r2SCAN+rVV10 with HSE06 band edges run on monolayer MoSSe stacked on monolayer HfSSe finished: conduction band offset of MoSSe with respect to HfSSe = 1.112 eV
r2SCAN+rVV10 with HSE06 band edges run on monolayer MgBr₂ stacked on monolayer MoₓW₁₋ₓTe₂ (x = 0.75) finished: conduction band offset of MgBr₂ with respect to Mo₀.₇₅W₀.₂₅Te₂ = 1.47 eV